Co3Pt2Ga8 intermetallic in Cmmm, no. 65
functional: DFT-PBEsol
net magnetic moment: 0.00 μB/formula unit

FeSc2TaS6 (iron scandium tantalum sulfide) in F222, no. 22
functional: r2SCAN+rVV10
net magnetic moment: 0.00 μB/formula unit